Compound, Symmetry, Theory, Result
Cd3Zn2S3Se2, "R3m, #160", Stillinger-Weber (force field), "cell volume (hexagonal axes, 30 atoms) 720.6 Å³"
Hf2ZrS2Se4, P3m1, rVV10, volume of the unit cell 223.6 Å³; number of formula units Z 1; volume per atom 24.84 Å³